crystal, symmetry, system, theory, remark, result
trigonal Pb₂Pr₄Cl₃ (lead praseodymium chloride), No. 164, -, r²SCAN with the coupling to phonons, -, electronic specific heat coefficient γ calculated with r2SCAN 7.83 mJ/(mol K²)
monoclinic K₃SbO₄, No. 13, -, hybrid DFT (HSE06), -, calculated minimum direct energy gap 3.85 eV
trigonal MoSeS, No. 164, niobium at the molybdenum position, r²SCAN+rVV10 with HSE06 band edges, -, (0/-) acceptor level above the valence band 0.10 eV; (0/-) acceptor level below the conduction band 1.20 eV
TiAl(001) [P4/mmm] on top of InPS₄(100) [I4̄], -, -, r²SCAN+rVV10, this method failed a lab check: work of separation, interface separation energy 3.48 J/m^2
Zn₃Mo₂O₉(101) [P2₁/m]/TiO₂(110) [P4₂/mnm] heterojunction, -, -, r²SCAN+rVV10 with HSE06 band edges, -, valence band discontinuity ΔE_v (positive if higher in the film) 0.18 eV; conduction band discontinuity ΔE_c (positive if higher in the film) 1.21 eV
cubic intermetallic VZn₇, No. 225, -, DFT (r2SCAN), -, NN V–Zn separation 2.72 angstrom; d_NN(Zn–Zn) 2.72 angstrom
tetragonal intermetallic Ag₃Cu₇, No. 99, -, DFT-LDA, doubtful: it includes the strain energy of another functional's geometry, enthalpy of formation 0.1 eV atom⁻¹
cubic intermetallic HfRuRhGa, No. 216, "+4.5% (001) biaxial strain, out-of-plane dimension fixed", PET-OMat-S (machine-learned potential), -, frequency of the lowest Γ-point optical mode (negative values denote imaginary frequencies) 129.7 1/cm